Calculated properties

According to r²SCAN+rVV10, La5As4Se (I4/mmm, #139) has a stiffness coefficient c11 of 128 GPa, a stiffness coefficient c12 of 66.6 GPa, a stiffness coefficient c13 of 24.2 GPa, a stiffness coefficient c33 of 172 GPa, a stiffness coefficient c44 of 30.2 GPa and a stiffness coefficient c66 of 74.3 GPa. According to r²SCAN+rVV10, Sn(PF6)F (P1, #1) has an effective electron mass along a direction 16° from [010] of 0.69 m₀, a me* (3° from [100]) of 2.0 m₀ and an effective mass of electrons at an angle of 16° to the normal of the ab plane of 3.2 m₀. According to DFT-r2SCAN, the (01-12) surface of SrCa3Mg8 (R3m) (ending in SrCa over 2 Mg and, on the other side, ending in 6 Mg over 2 Ca) has an average surface energy of 0.73 J/m² and an isotropic part of the mean tensile surface stress of 0.3 N/m. At the DFT-PBEsol level, Co6PtNi (C2/m, #12) shows a B0 of 242 GPa. According to DFT-r2SCAN, Ba2PdGa2 (C2/m) has a bare Drude plasma energy of 2.95 eV, a lowest unscreened intraband plasma energy over electric-field directions of 1.84 eV, a lowest plasmon energy of 9.75 eV, a plasmonic quality factor −ε1/ε2 at 633 nm of 0.42, a fraction of incident sunlight absorbed by an opaque specimen of 43 % and a visible light transmission (VLT) through a 10 nm film of 38 %. At the r²SCAN+rVV10 with HSE06 band edges level, F-43m AlSb(111)B on Fm-3m Li2O(111) shows a valence band lineup (film measured from the substrate) of 2.13 eV and a conduction band lineup (film measured from the substrate) of -2.98 eV. At the r²SCAN with HSE06 band edges level, a F_O center in HfTiO4 (I4_1/a, #88) (remark: further charges may be stable) shows a (+1/0) donor level above the valence band of 3.79 eV and a (+1/0) donor level below the conduction band of 1.18 eV. At the r²SCAN+rVV10 level, SnTe (Pnma, #62) shows a stiffness coefficient c44 of 34.6 GPa, a stiffness coefficient c55 of 15.1 GPa and a stiffness coefficient c66 of 9.3 GPa.